DFT (r2SCAN) predicts that Nb3CrGa2C2 in P3m1 has a unscreened plasma energy of free electrons of 3.20 eV, a least unscreened plasma energy over polarisations of 1.66 eV, a lowest plasmon of 19.76 eV, a sunlight absorbed by an opaque piece of 46 %, a daylight through a 10 nm film of 23 % and a width of hyperbolic range of 0.00 eV.
DFT (r2SCAN) gives Sc8C3S4F in R-3m a unscreened plasma energy of free electrons of 3.25 eV, a least unscreened plasma energy over polarisations of 3.13 eV, a lowest plasmon of 11.77 eV, a sunlight absorbed by an opaque piece of 63 %, a daylight through a 10 nm film of 51 % and a width of hyperbolic range of 0.00 eV.
DFT (r2SCAN) predicts that Mg2Pd4Pt2P in I4/mmm has a unscreened plasma energy of free electrons of 3.98 eV, a least unscreened plasma energy over polarisations of 3.89 eV, a lowest plasmon of 16.58 eV, a plasmonic quality −ε1/ε2 at 633 nm of 0.48, a sunlight absorbed by an opaque piece of 39 % and a daylight through a 10 nm film of 32 %.
DFT (r2SCAN) predicts that Y2CoPd in P4/mmm has a unscreened plasma energy of free electrons of 4.93 eV, a least unscreened plasma energy over polarisations of 4.60 eV, a lowest plasmon of 11.75 eV, a sunlight absorbed by an opaque piece of 47 %, a daylight through a 10 nm film of 30 % and a width of hyperbolic range of 0.00 eV.